According to r²SCAN, tetragonal BaIr2GeP (space group I4mm) has an E_above_hull of 0.0 meV/atom, an E_coh of 5.59 eV atom⁻¹, a density of states at the Fermi energy of 0.36 per eV per atom, a γ_band of 4.30 mJ/(mol K²), a crystallographic density D_x of 9.90 g/cm3 and a ΔE_f with SOC of -0.857 eV atom⁻¹.